{"compound": "HgAuLu2", "space_group": "Fm-3m", "method": "r²SCAN", "net spin moment [μB per atom]": 0.00}